According to r²SCAN, zircon-type scandium vanadate (I4₁/amd, No. 141) (ε_[001] = -1.2%, uniaxial) has an onset energy of strong light absorption (abs. coeff. 10/μm) of 3.923 eV, an optical reflectivity at a wavelength of 589 nm of 16.82 %, a n at 589 nm of 2.390, an optical extinction coefficient at a wavelength of 589 nm of 0.000, a n at 193 nm of 2.461 and an optical extinction coefficient at a wavelength of 193 nm of 1.389.
According to HSE06, ordered AlP₀.₄As₀.₆ (I-4m2, No. 119) (4 GPa) has an onset energy of strong light absorption (abs. coeff. 10/μm) of 4.149 eV, an optical reflectivity at a wavelength of 589 nm of 23.48 %, a n at 589 nm of 2.880, an optical extinction coefficient at a wavelength of 589 nm of 0.000, a n at 193 nm of 2.194 and an optical extinction coefficient at a wavelength of 193 nm of 3.002.
At the HSE06 level, Sr2SnF8 (C2/m) shows an onset energy of strong light absorption (abs. coeff. 10/μm) of 8.537 eV, an optical reflectivity at a wavelength of 589 nm of 2.997 %, a n at 589 nm of 1.419, an optical extinction coefficient at a wavelength of 589 nm of 0.000, a n at 193 nm of 1.509 and an optical extinction coefficient at a wavelength of 193 nm of 0.000.
According to rev-vdW-DF2, Hf₂TiS₅Se (P3m1, No. 156) (at the lattice parameters of Hf₂SnS₅Se) has an onset energy of strong light absorption (abs. coeff. 10/μm) of 1.508 eV, an optical reflectivity at a wavelength of 589 nm of 44.03 %, a n at 589 nm of 3.809, an optical extinction coefficient at a wavelength of 589 nm of 2.023, a n at 193 nm of 1.929 and an optical extinction coefficient at a wavelength of 193 nm of 1.720.
At the HSE06 level, ordered Ba₀.₅Sr₀.₅AsO₃ (Cm, No. 8) shows an onset energy of strong light absorption (abs. coeff. 10/μm) of 3.111 eV, an optical reflectivity at a wavelength of 589 nm of 13.58 %, a n at 589 nm of 2.167, an optical extinction coefficient at a wavelength of 589 nm of 0.000, a n at 193 nm of 2.069 and an optical extinction coefficient at a wavelength of 193 nm of 0.460.
At the evGW0@r²SCAN level, HfZrMo4O16 (C2) (+1% biaxial strain in the (001) plane) shows an onset energy of strong light absorption (abs. coeff. 10/μm) of 5.235 eV, an optical reflectivity at a wavelength of 589 nm of 13.60 %, a n at 589 nm of 2.169, an optical extinction coefficient at a wavelength of 589 nm of 0.000, a n at 193 nm of 3.008 and an optical extinction coefficient at a wavelength of 193 nm of 1.214.
According to PBEsol, Cu₃AgZn₂Si₂Te₈ (C2, No. 5) (+1% biaxial strain parallel to (010), zero out-of-plane strain) has an onset energy of strong light absorption (abs. coeff. 10/μm) of 1.158 eV, an optical reflectivity at a wavelength of 589 nm of 32.80 %, a n at 589 nm of 3.475, an optical extinction coefficient at a wavelength of 589 nm of 0.811, a n at 193 nm of 1.408 and an optical extinction coefficient at a wavelength of 193 nm of 2.213.
At the PBEsol level, SnGeSe4 (I-4) (3 + 3 superlattice) shows an onset energy of strong light absorption (abs. coeff. 10/μm) of 1.819 eV, an optical reflectivity at a wavelength of 589 nm of 38.05 %, a n at 589 nm of 3.666, an optical extinction coefficient at a wavelength of 589 nm of 1.379, a n at 193 nm of 1.700 and an optical extinction coefficient at a wavelength of 193 nm of 2.147.
At the v2-sregTM level, B₆As₅Sb (Pm, No. 6) shows an onset energy of strong light absorption (abs. coeff. 10/μm) of 3.217 eV, an optical reflectivity at a wavelength of 589 nm of 30.60 %, a n at 589 nm of 3.476, an optical extinction coefficient at a wavelength of 589 nm of 0.005, a n at 193 nm of 2.114 and an optical extinction coefficient at a wavelength of 193 nm of 3.417.
At the LDA level, AlIn₂Ga₃PAs₅ (R3, No. 146) shows an onset energy of strong light absorption (abs. coeff. 10/μm) of 1.857 eV, an optical reflectivity at a wavelength of 589 nm of 38.50 %, a n at 589 nm of 4.186, an optical extinction coefficient at a wavelength of 589 nm of 0.578, a n at 193 nm of 1.070 and an optical extinction coefficient at a wavelength of 193 nm of 2.537.
According to GW (G0W0 from r²SCAN), TlNbF8 (Amm2) has an onset energy of strong light absorption (abs. coeff. 10/μm) of 6.213 eV, an optical reflectivity at a wavelength of 589 nm of 5.710 %, a n at 589 nm of 1.628, an optical extinction coefficient at a wavelength of 589 nm of 0.000, a n at 193 nm of 1.920 and an optical extinction coefficient at a wavelength of 193 nm of 0.169.
According to PBEsol, Sb2Te3 (I41md) (on the lattice of In2Te3) has an onset energy of strong light absorption (abs. coeff. 10/μm) of 0.589 eV, an optical reflectivity at a wavelength of 589 nm of 45.10 %, a n at 589 nm of 3.504, an optical extinction coefficient at a wavelength of 589 nm of 2.290, a n at 193 nm of 1.068 and an optical extinction coefficient at a wavelength of 193 nm of 1.550. In experiments on unstrained Sb2Te3 (trigonal, R-3m), the refractive index is 9.
At the r²SCAN level, AgSnTlS3 (Cmcm) shows an onset energy of strong light absorption (abs. coeff. 10/μm) of 1.830 eV, an optical reflectivity at a wavelength of 589 nm of 36.40 %, a n at 589 nm of 3.936, an optical extinction coefficient at a wavelength of 589 nm of 0.624, a n at 193 nm of 1.479 and an optical extinction coefficient at a wavelength of 193 nm of 1.729.
According to PBEsol, BaPb2Te3 (P-3m1) (+0.5% biaxial strain in the (0001) plane) has an onset energy of strong light absorption (abs. coeff. 10/μm) of 1.758 eV, an optical reflectivity at a wavelength of 589 nm of 52.40 %, a n at 589 nm of 5.760, an optical extinction coefficient at a wavelength of 589 nm of 1.645, a n at 193 nm of 1.306 and an optical extinction coefficient at a wavelength of 193 nm of 1.274.
According to rev-vdW-DF2, TiSeS4 (P2/m) (-2.4% biaxial strain in the (100) plane) has an onset energy of strong light absorption (abs. coeff. 10/μm) of 0.944 eV, an optical reflectivity at a wavelength of 589 nm of 40.44 %, a n at 589 nm of 3.571, an optical extinction coefficient at a wavelength of 589 nm of 1.757, a n at 193 nm of 0.709 and an optical extinction coefficient at a wavelength of 193 nm of 1.808.
At the HSE06 level, SrMgO₄ (C2, No. 5) (+1% equibiaxial strain in (100)) shows an onset energy of strong light absorption (abs. coeff. 10/μm) of 5.618 eV, an optical reflectivity at a wavelength of 589 nm of 6.572 %, a n at 589 nm of 1.690, an optical extinction coefficient at a wavelength of 589 nm of 0.000, a n at 193 nm of 1.942 and an optical extinction coefficient at a wavelength of 193 nm of 0.231.
At the r²SCAN level, calcium zirconate (Amm2, No. 38) (at the lattice parameters of PbZrO₃) shows an onset energy of strong light absorption (abs. coeff. 10/μm) of 5.069 eV, an optical reflectivity at a wavelength of 589 nm of 12.02 %, a n at 589 nm of 2.061, an optical extinction coefficient at a wavelength of 589 nm of 0.000, a n at 193 nm of 2.624 and an optical extinction coefficient at a wavelength of 193 nm of 1.416. Measurements on unstrained CaZrO3 (orthorhombic perovskite, Pnma) find a refractive index of 2.05 (at 589 nm, least principal value).